We ran r²SCAN+rVV10 on orthorhombic Rb2CoS2 [Ibam] (for T = 300 K) and found that its intragrain lattice thermal conductivity along a for a grain size of 100 nm is 1.0 W/m-K, its phonon thermal conductivity in the b direction inside one 100 nm grain is 0.66 W/m-K and its single-grain lattice thermal conductivity κl (c axis, 100 nm grain) is 1.8 W/m-K.
When rhombohedral VN2S6 [R3] (+0.75% (0001) biaxial strain) is calculated with PBEsol+DMFT, the computed energy gap is 0.00 eV.
We ran r2SCAN on tetragonal ScCrRh4Al2 [P4/mmm] and found that its magnetic moment is 0.00 μ_B/atom.
We ran r2SCAN on Y2ScPt4Ga3 [P-4m2] and found that its plasma energy is 3.43 eV, its RMS Fermi velocity is 3.85 ×10⁵ m/s, its ρ0 × λ is 17.8 ×10⁻¹⁶ Ω m², its plasma frequency along the direction where it is lowest is 2.73 eV, its maximum plasma energy ħω_p is 3.73 eV and its resistivity scaling figure of merit ρλ for the best axis is 14.6 ×10⁻¹⁶ Ω m².
We ran r²SCAN+rVV10 on trigonal CaBiInCl6 [P-31c] and found that its computed energy gap is 3.21 eV.
We ran r2SCAN on orthorhombic Nb2BC [Cmcm] and found that its real part of the dielectric function at 633 nm is 11 and its imaginary dielectric function ε2(633 nm) is 20.
We ran r²SCAN shifted to the HSE06 gap on AgBSe2 [Cc] and found that its computed absorption onset energy minus bandgap is 0.50 eV, its direct optical absorption onset E_onset at 10 μm⁻¹ is 2.55 eV, its α at 589 nm (direct transitions only) is 0.00 per μm and its ideal solar cell efficiency for a 0.5 μm thick absorber with direct absorption only is 10.5 %.
We ran r2SCAN on orthorhombic TiTa [Pmmn] and found that its density ρ is 10.79 g/cm^3, its ⟨dNN⟩ is 2.816 Å, its unit-cell edge length a is 3.355 Å, its length of lattice vector b is 4.478 Å, its unit cell dimension c is 9.377 Å and its average distance between Ta and its 8 nearest neighbours is 2.855 Å.